Calculated properties

- CsNb2Ge2As2 (space group I4/mmm, #139): r²SCAN+rVV10 ΔHf -0.50 eV/atom